Simulation summary

PBEsol run on bronze-phase TiO2, +2.4% biaxial strain in the (010) plane, other dimensions held finished: strain-induced change in total energy = 16.75 meV atom⁻¹, average in-plane stress (σ_xx + σ_yy)/2 (tensile > 0) = 9.311 GPa
MEAM (force field) run on fcc Ca, +1% biaxial strain in the (111) plane finished: strain-induced change in total energy = 0.907 meV atom⁻¹, average in-plane stress (σ_xx + σ_yy)/2 (tensile > 0) = 0.327 GPa
PET-MAD-S 1.6 (machine-learned potential) run on rutile SnO2 (space group P4_2/mnm), -1.5% biaxial strain in the (001) plane finished: strain-induced change in total energy = 5.564 meV atom⁻¹, average in-plane stress (σ_xx + σ_yy)/2 (tensile > 0) = -5.032 GPa
Tersoff (force field) run on ZnO, -1% uniaxial strain along [0001] finished: strain-induced change in total energy = 0.543 meV atom⁻¹, uniaxial normal stress (compression negative) = -1.468 GPa
PBEsol+D3 run on AlBN2 (space group P-4m2), +1% biaxial strain in the (100) plane finished: strain-induced change in total energy = 3.312 meV atom⁻¹, average in-plane stress (σ_xx + σ_yy)/2 (tensile > 0) = 6.551 GPa
PBEsol run on rhombohedral TiBaO3, +1.5% uniaxial strain along [0001] finished: strain-induced change in total energy = 1.884 meV atom⁻¹, uniaxial normal stress (compression negative) = 3.405 GPa
PBEsol run on ZrSi2O6 (space group C222), +2.4% biaxial strain in the (001) plane finished: strain-induced change in total energy = 5.842 meV atom⁻¹, average in-plane stress (σ_xx + σ_yy)/2 (tensile > 0) = 2.335 GPa
PBE run on altaite (PbTe), +0.5% biaxial strain in the (001) plane finished: strain-induced change in total energy = 0.565 meV atom⁻¹, average in-plane stress (σ_xx + σ_yy)/2 (tensile > 0) = 0.546 GPa
WC run on half-Heusler CoTiSb, +1.2% biaxial strain in the (001) plane finished: strain-induced change in total energy = 4.672 meV atom⁻¹, average in-plane stress (σ_xx + σ_yy)/2 (tensile > 0) = 3.733 GPa
PET-OMAD-S (machine-learned potential) run on AuCu3-type Pt3Y, +2% biaxial strain in the (001) plane, other dimensions held finished: strain-induced change in total energy = 15.30 meV atom⁻¹, average in-plane stress (σ_xx + σ_yy)/2 (tensile > 0) = 7.143 GPa
PBE run on CdHgS2 (space group P-4m2), -2.25% biaxial strain in the (001) plane finished: strain-induced change in total energy = 3.976 meV atom⁻¹, average in-plane stress (σ_xx + σ_yy)/2 (tensile > 0) = -1.043 GPa
EAM (force field) run on W3Mo2 (space group C2/m), +2% biaxial strain in the (010) plane, other dimensions held finished: strain-induced change in total energy = 25.43 meV atom⁻¹, average in-plane stress (σ_xx + σ_yy)/2 (tensile > 0) = 12.32 GPa
LDA run on AlInScN3 (space group P3m1), +1% uniaxial strain along [0001] finished: strain-induced change in total energy = 1.249 meV atom⁻¹, uniaxial normal stress (compression negative) = 4.176 GPa
PET-OMat-S (machine-learned potential) run on Y2C (space group R-3m), +3% uniaxial strain along [0001], other dimensions held finished: strain-induced change in total energy = 5.005 meV atom⁻¹, uniaxial normal stress (compression negative) = 2.259 GPa
EAM (force field) run on L1₁-ordered CuPt, +1.5% uniaxial strain along [0001] finished: strain-induced change in total energy = 1.812 meV atom⁻¹, uniaxial normal stress (compression negative) = 3.033 GPa
MACE-MPA-0+D3(BJ) (machine-learned potential) run on TaYO4 (space group I-4m2), +2.4% biaxial strain in the (001) plane finished: strain-induced change in total energy = 12.65 meV atom⁻¹, average in-plane stress (σ_xx + σ_yy)/2 (tensile > 0) = 5.623 GPa
PBE+D3(BJ) run on Al2PSb (space group P3m1), -4.5% biaxial strain in the (0001) plane finished: strain-induced change in total energy = 48.87 meV atom⁻¹, average in-plane stress (σ_xx + σ_yy)/2 (tensile > 0) = -7.562 GPa
PBE run on CoAsP (space group P21), -1.2% biaxial strain in the (001) plane finished: strain-induced change in total energy = 4.619 meV atom⁻¹
PBE run on B3N2As (space group I-4m2), -1.6% biaxial strain in the (001) plane finished: strain-induced change in total energy = 7.564 meV atom⁻¹, average in-plane stress (σ_xx + σ_yy)/2 (tensile > 0) = -9.124 GPa
MACE-MPA-0 (machine-learned potential) run on ordered In0.4Al0.6As0.8Sb0.2 (space group R3m), +1.6% uniaxial strain along [11-20] finished: strain-induced change in total energy = 1.372 meV atom⁻¹, uniaxial normal stress (compression negative) = 1.018 GPa
MEAM (force field) run on rock-salt TiC, +1.6% biaxial strain in the (001) plane, other dimensions held finished: strain-induced change in total energy = 10.26 meV atom⁻¹, average in-plane stress (σ_xx + σ_yy)/2 (tensile > 0) = 9.147 GPa
PBEsol run on HgCdMgSe3 (space group P3m1), +1.6% biaxial strain in the (11-20) plane, other dimensions held finished: strain-induced change in total energy = 4.512 meV atom⁻¹, average in-plane stress (σ_xx + σ_yy)/2 (tensile > 0) = 1.691 GPa
PBEsol run on CaLi2GeO4 (space group I-42m), +4.5% biaxial strain in the (001) plane, other dimensions held finished: strain-induced change in total energy = 31.03 meV atom⁻¹, average in-plane stress (σ_xx + σ_yy)/2 (tensile > 0) = 9.110 GPa
PBEsol run on cubic CeO2, +1.5% biaxial strain in the (001) plane, other dimensions held finished: strain-induced change in total energy = 7.569 meV atom⁻¹, average in-plane stress (σ_xx + σ_yy)/2 (tensile > 0) = 6.577 GPa
LDA run on ordered AlP0.5As0.5 (space group P3m1), +1.2% biaxial strain in the (0001) plane finished: strain-induced change in total energy = 3.339 meV atom⁻¹, average in-plane stress (σ_xx + σ_yy)/2 (tensile > 0) = 2.106 GPa
PBEsol run on cubic Li3Sb, +0.5% uniaxial strain along [111] finished: strain-induced change in total energy = 0.094 meV atom⁻¹, uniaxial normal stress (compression negative) = 0.496 GPa
PET-MAD-S 1.6 (machine-learned potential) run on ordered In0.5Al0.5N (space group Pmn2_1), +3% biaxial strain in the (001) plane finished: strain-induced change in total energy = 23.43 meV atom⁻¹, average in-plane stress (σ_xx + σ_yy)/2 (tensile > 0) = 9.327 GPa
CHGNet 0.3.0 (machine-learned potential) run on BiSbTe3, sheet, +1.5% uniaxial strain in its plane, at right angles to a shortest lattice vector, other dimensions held finished: strain-induced change in total energy = 0.348 meV atom⁻¹, σ_2D (uniaxial, tensile positive) = 0.216 N/m
SCAN run on CdZnS2 (space group P-4m2), +2.4% biaxial strain in the (001) plane, other dimensions held finished: strain-induced change in total energy = 10.36 meV atom⁻¹, average in-plane stress (σ_xx + σ_yy)/2 (tensile > 0) = 3.229 GPa
Stillinger-Weber (force field) run on zinc-blende CdS (space group F-43m), -2.4% biaxial strain in the (001) plane finished: strain-induced change in total energy = 11.21 meV atom⁻¹, average in-plane stress (σ_xx + σ_yy)/2 (tensile > 0) = -3.111 GPa
GFN1-xTB (tight binding) run on AlAs, +1.6% uniaxial strain along [001] finished: strain-induced change in total energy = 0.814 meV atom⁻¹, uniaxial normal stress (compression negative) = 0.793 GPa
PET-OMat-S (machine-learned potential) run on TiSiC2 (space group R3m), +2% uniaxial strain along [1-100], other dimensions held finished: strain-induced change in total energy = 4.385 meV atom⁻¹, uniaxial normal stress (compression negative) = 5.952 GPa